First-principles data

WCaO4 (I4_1/a, tetragonal)
functional: DFT (r2SCAN)
ω_max(Γ) with LO-TO splitting: 925 cm⁻¹

calomel (HgCl)
functional: HSEsol
ω_max(Γ) with LO-TO splitting: 297 cm⁻¹

huanzalaite (WMgO4)
functional: PBE0
ω_max(Γ) with LO-TO splitting: 947 cm⁻¹

oldhamite (CaS)
functional: BLYP
ω_max(Γ) with LO-TO splitting: 328 cm⁻¹
Γ-point LO phonon wavenumber: 328 cm⁻¹
experiment: zone-centre LO phonon = 342 cm⁻¹

perovskite CoKF3
functional: r2SCAN+U
remark: with HSE06's ε∞
ω_max(Γ) with LO-TO splitting: 527 cm⁻¹